Crystal & Symmetry & Theory & Result \\
\hline
NaAlGeO$_4$ & Pna2$_1$ & r²SCAN & G 30 GPa; Young's modulus 75 GPa \\
Ca$_3$IrSi$_3$ & Cmcm & r²SCAN & G 50.4 GPa; Young's modulus 125 GPa; ν 0.24; calculated density 4.52 g cm⁻³; bulk modulus 78.6 GPa; universal elastic anisotropy (A$_U$) 0.49 \\
CeCoAl & C2/m & r²SCAN & G 47.0 GPa; Young's modulus 120 GPa; ν 0.27; calculated density 6.79 g cm⁻³; bulk modulus 82.9 GPa; universal elastic anisotropy (A$_U$) 2.3 \\
Ba$_6$NiIn$_2$ & P2$_1$/c & r²SCAN & G 6 GPa; Young's modulus 15 GPa \\